Compound, Space group, Method, Cell volume [Å³], Number of atoms in the cell
LaAlRu, Imma, DFT-PBE, 242.3, 12